At the r2SCAN level, La2Pd2SnP (P-6m2, no. 187) shows a volume of the conventional unit cell (Z = 1) of 142.6 Å³.
At the SevenNet-0 (machine-learned potential) level, BaKAuF6 (C2, no. 5) shows a unit-cell volume of 370.9 Å³, a number of atoms in the cell of 18 and a volume per atom of 20.61 Å³.
At the rev-vdW-DF2 level, W2Re2SSe7 (P3m1) shows a unit cell volume of 238.4 Å³, a number of formula units Z of 1 and a volume per atom of 19.87 Å³.
At the PET-MAD-S 1.6+D3(BJ) (machine-learned potential) level, ordered GaTe0.25Se0.5S0.25 (P3m1, no. 156) shows a cell volume V (8 atoms) of 199.3 Å³ and a volume per atom of 24.92 Å³.